First-principles data

At the r²SCAN level, Na2RuNbO6 (sodium ruthenium niobium oxide) (I212121) shows a conventional cell volume of 539.6 Å³ and a number of formula units Z of 4. At the AM05 level, ordered Mg0.5Zn0.5O (Pmc21) shows a conventional cell volume of 96.23 Å³ and a number of atoms in the cell of 8. At the r²SCAN level, Ti2Mn (I4/mmm) shows a conventional cell volume (6 atoms) of 88.38 Å³. According to r²SCAN, the Y-Mg-In compound YMg2In3 (Cmmm) has a conventional cell volume of 283.1 Å³ and a number of atoms in the cell of 12. According to r²SCAN, Ba6RhS (barium rhodium sulfide) (R-3) has a conventional cell volume (hexagonal axes) of 1190 Å³ and a number of formula units Z of 3. At the SevenNet-0+D3(BJ) (machine-learned potential) level, AlGa2As3 (aluminum gallium arsenide) (Cm) shows a conventional cell volume (12 atoms) of 274.3 Å³ and a volume per atom of 22.86 Å³. According to r²SCAN, ordered GaSb0.5As0.5 (Cm) has a conventional cell volume (16 atoms) of 411.6 Å³ and a volume per atom of 25.73 Å³. According to PET-OMat-S (machine-learned potential), the Fe-Al compound FeAl2 (Fmmm) has a conventional cell volume of 361.8 Å³, a number of atoms in the cell of 24 and a volume per atom of 15.08 Å³.